Simulation summary

| Crystal | Space group | Theory | Result |
|---|---|---|---|
| Na2SiO2(OH)2·4H2O | P-1 | r2SCAN+rVV10 | elastic constant (C11) 70.7 GPa; elastic constant (C12) 33.4 GPa; elastic constant (C13) 29.4 GPa; elastic constant (C22) 58.3 GPa; elastic constant (C23) 29.7 GPa; elastic constant (C33) 51.5 GPa |
| L12 Fe3Al | Pm-3m | DFT (r2SCAN) | elastic constant (C11) 172 GPa; elastic constant (C12) 171 GPa; elastic constant (C44) 139 GPa |
| Mn3FeAs4 | P2/m | DFT (r2SCAN) | elastic constant (C44) 31.1 GPa; elastic constant (C55) 64.6 GPa; elastic constant (C66) 63.3 GPa; elastic constant (C15) 0.3 GPa; elastic constant (C25) 0.1 GPa; elastic constant (C35) 1.2 GPa |
| layered LiCrO2 | R-3m | r2SCAN+U | elastic constant (C11) 327 GPa; elastic constant (C12) 86.7 GPa; elastic constant (C13) 54.9 GPa; elastic constant (C33) 227 GPa; elastic constant (C44) 58.6 GPa; elastic constant (C14) -14.2 GPa |